rhombohedral Sr3Mg7Ag2 [R-3m, rhombohedral] by r2SCAN → bandwidth of hyperbolic dispersion 0.00 eV, interband ε_2 averaged over 800–2500 nm 36